formula  symmetry  case  theory  remark  result
Fm-3m K2Te(110) on Fm-3m Rb2SnCl6(110)  -  -  r²SCAN+rVV10 with HSE06 band edges  -  valence band offset E<sub>v</sub>(K<sub>2</sub>Te) − E<sub>v</sub>(Rb<sub>2</sub>SnCl<sub>6</sub>) 2.99 eV; conduction band offset E<sub>c</sub>(K<sub>2</sub>Te) − E<sub>c</sub>(Rb<sub>2</sub>SnCl<sub>6</sub>) 2.00 eV
FrAgCu<sub>2</sub>Se<sub>2</sub>  C2/m, monoclinic  -  r²SCAN+D3(BJ)  -  lowest zone-center optical phonon frequency (negative if imaginary) 46.01 cm-1; mean clamped-ion dielectric constant 4.990; directionally averaged long-wavelength refractive index 2.234
Lu<sub>2</sub>SnN  R-3m, rhombohedral  -  HSE  -  theoretical VBM–CBM gap 0.00 eV
In<sub>2</sub>Al<sub>2</sub>STe<sub>3</sub>  P3m1, trigonal  (0001) biaxial strain, ε = +1%  r²SCAN+D3(BJ)  -  hole conductivity effective mass (directional harmonic mean) 0.274 mₑ; strain energy 1.596 meV per atom; avg. in-plane stress (+ = tension) 0.825 GPa
Ca<sub>3</sub>NBr<sub>3</sub>  P2<sub>1</sub>/m, monoclinic  -  r²SCAN+rVV10  -  average electron effective mass 0.72 mₑ
GeAsSe  Pnna, orthorhombic  Br<sub>Se</sub>, in the growth limit that most favours this defect  r²SCAN+rVV10 with HSE06 band edges  further charges may be stable  energy of formation for net charge +1 with the electron chemical potential at the VBM 0.01 eV; energy of formation for net charge 0 with the electron chemical potential at the VBM 1.52 eV; energy of formation for net charge -1 with the electron chemical potential at the VBM 3.01 eV
KOsCl<sub>6</sub>  R-3, rhombohedral  -  r²SCAN+rVV10  -  ⟨μ<sub>spin</sub>(Os)⟩ including induced moments 3 μ_B
Fr<sub>2</sub>NaNiF<sub>6</sub>  I4/mmm, tetragonal  -  HSE  -  largest sphere-integrated Ni moment magnitude 0.86 μ_B